Computed values

Ni2WSb [Fm-3m] by PBE → cell volume V 232.6 Å³, number of atoms in the cell 16, volume per atom 14.54 Å³
Sn₂IrLi [No. 63] by r2SCAN → cell volume V (16 atoms) 321.6 Å³, volume per atom 20.10 Å³
potassium hexafluoroniobate (KNbF₆) [No. 225] by vdW-DF → unit-cell volume 750.6 Å³, number of atoms in the cell 32
C10H10Cl6IN2P [C2/m] by r²SCAN+D4 → cell volume (60 atoms) 886.9 Å³